With r2SCAN meta-GGA, we obtain for the 119Sn Mössbauer spectrum of ZrRhSn (P-62m) a Sn isomer shift relative to CaSnO3 or SnO2 of 1.50 mm/s, a Sn Mössbauer ΔEQ of 0.41 mm/s, a Vzz at the Sn nucleus of -4.87 ×10²¹ V/m² and a (Vxx − Vyy)/Vzz at the Sn site of 0.36.
With r2SCAN meta-GGA, we obtain for the Mössbauer signal from 119Sn nuclei in La2Pd6Sn (P-3m1, #164) a Sn isomer shift relative to CaSnO3 or SnO2 of 1.69 mm/s, a Sn Mössbauer ΔEQ of 0.83 mm/s, a Vzz at the Sn nucleus of -10.0 ×10²¹ V/m² and a (Vxx − Vyy)/Vzz at the Sn site of 0.00.
With r2SCAN meta-GGA, we obtain for the 119Sn Mössbauer spectrum of YPt5Sn2 (Immm) a Sn isomer shift relative to CaSnO3 or SnO2 of 1.57 mm/s, a Sn Mössbauer ΔEQ of 1.56 mm/s, a Vzz at the Sn nucleus of -18.8 ×10²¹ V/m² and a (Vxx − Vyy)/Vzz at the Sn site of 0.02.
Calculations on the 119Sn Mössbauer spectrum of Ag2SnGeS4 (Pmn21) with r2SCAN meta-GGA yield a Sn isomer shift relative to CaSnO3 or SnO2 of 3.50 mm/s, a Sn Mössbauer ΔEQ of 0.91 mm/s, a Vzz at the Sn nucleus of -10.9 ×10²¹ V/m² and a (Vxx − Vyy)/Vzz at the Sn site of 0.00.
Calculations on the Mössbauer signal from 119Sn nuclei in Br2MnO2Sn2 (C2/m, #12) with r2SCAN+rVV10 yield a Sn isomer shift relative to CaSnO3 or SnO2 of 3.36 mm/s, a Sn Mössbauer ΔEQ of 1.96 mm/s, a Vzz at the Sn nucleus of -22.7 ×10²¹ V/m² and a (Vxx − Vyy)/Vzz at the Sn site of 0.50.
With r2SCAN meta-GGA, we obtain for the 119Sn Mössbauer spectrum of BaMg2Ag2Sn2 (R-3m) a Sn isomer shift relative to CaSnO3 or SnO2 of 1.91 mm/s, a Sn Mössbauer ΔEQ of 0.19 mm/s, a Vzz at the Sn nucleus of -2.32 ×10²¹ V/m² and a (Vxx − Vyy)/Vzz at the Sn site of 0.00.
With r2SCAN+rVV10, we obtain for the 119Sn Mössbauer spectrum of Cs3Cu2SnBr9 (P-3m1) a Sn isomer shift relative to CaSnO3 or SnO2 of 2.46 mm/s, a Sn Mössbauer ΔEQ of -0.03 mm/s, a Vzz at the Sn nucleus of 0.41 ×10²¹ V/m² and a (Vxx − Vyy)/Vzz at the Sn site of 0.00.
With r2SCAN meta-GGA, we obtain for the Mössbauer signal from 119Sn nuclei in CeO6SnSr2 (P2_1/c, #14) a Sn isomer shift relative to CaSnO3 or SnO2 of 0.16 mm/s, a Sn Mössbauer ΔEQ of -0.11 mm/s, a Vzz at the Sn nucleus of 1.19 ×10²¹ V/m² and a (Vxx − Vyy)/Vzz at the Sn site of 0.70.